Calculated properties

r2SCAN+rVV10 run on monoclinic C4H6CdO2S4 [C2/c] finished: elastic constant (C46) = 2.1 GPa